First-principles data

Formula	Space group	Functional	Remark	Result
ScCaAsF2	P6_3mc	r²SCAN	-	conventional cell volume 170.1 Å³; number of atoms in the cell 10
Pt4Cu intermetallic	R-3m	r²SCAN	-	unit cell volume (hexagonal axes, Z = 3) 220.1 Å³; volume per atom 14.68 Å³
C21H15NO8	P1	r²SCAN+rVV10	-	unit-cell volume (Z = 1) 424.8 Å³
TaTe5 (tantalum telluride)	Cmcm	r²SCAN+D3(BJ)	-	volume of the unit cell 751.6 Å³; number of atoms in the cell 24
CaSi4 (calcium silicide)	Fmmm	MACE-MPA-0 (machine-learned potential)	doubtful	unit cell volume 368.5 Å³; number of atoms in the cell 20; volume per atom 18.42 Å³
alpha-PbO	P4/nmm	r²SCAN+rVV10	-	unit cell volume 79.33 Å³; number of atoms in the cell 4; volume per atom 19.83 Å³
In3AuAl2Sb6 (indium gold aluminum antimonide)	Pmm2	PET-MAD-S 1.6 (machine-learned potential)	-	conventional cell volume 384.6 Å³; number of atoms in the cell 12; volume per atom 32.05 Å³
Mn4Pt2LiCu intermetallic	C222	HSE	-	cell volume (16 atoms) 236.0 Å³
Ti3GeO8	P-4m2	rigid-ion Morse (force field)	-	conventional cell volume 133.2 Å³; number of formula units Z 1
Ti2V5Al	P4/mmm	r²SCAN	-	unit cell volume 122.2 Å³; number of atoms in the cell 8
Hf2SiO	R-3m	GGA-PBEsol	-	cell volume (hexagonal axes, Z = 3) 180.3 Å³
CdZnAl3GaO8	P-1	MACE-MPA-0 (machine-learned potential)	-	unit cell volume 148.5 Å³; number of formula units Z 1
Ba2TiZrO6 (barium titanium zirconium oxide)	P4/mmm	GGA-PBEsol	-	volume of the unit cell 137.2 Å³; number of formula units Z 1
CsRh3SnS2 (cesium rhodium tin sulfide)	R-3m	r²SCAN	-	volume of the conventional unit cell (hexagonal axes) 546.8 Å³; number of atoms in the cell 21
ZrCoPdIn intermetallic	F-43m	GGA-PBEsol	-	unit cell volume (Z = 4) 260.6 Å³
Sr16Cu8O23	P-1	r²SCAN+U	-	unit cell volume (Z = 1) 696.5 Å³
FeCoSi4 (iron cobalt silicide)	P4/mmm	MACE-MPA-0 (machine-learned potential)	-	volume of the conventional unit cell (6 atoms) 77.92 Å³
ZrCo4Al5	P4/mmm	OFR2	-	conventional cell volume 126.1 Å³; number of atoms in the cell 10
PtTeSe	Pmn21	GGA-PBEsol	-	unit cell volume 136.7 Å³; number of formula units Z 2
Mg5InAs (magnesium indium arsenide)	P4/mmm	r²SCAN+rVV10	-	unit cell volume (Z = 1) 154.9 Å³
fcc Pd	-	WC	-	unit cell volume (4 atoms) 58.83 Å³
K2LiSb (potassium lithium antimonide)	R3m	GGA-PBEsol	doubtful: two programs disagree under PBEsol	cell volume (hexagonal axes) 386.4 Å³; number of atoms in the cell 12; volume per atom 32.20 Å³
V2O5 (vanadium oxide)	Cm	r²SCAN	-	unit cell volume (Z = 6) 507.3 Å³; volume per atom 12.08 Å³
Rb2GeSbOS3I	P21	r²SCAN+rVV10	-	conventional cell volume 542.3 Å³; number of atoms in the cell 18; volume per atom 30.13 Å³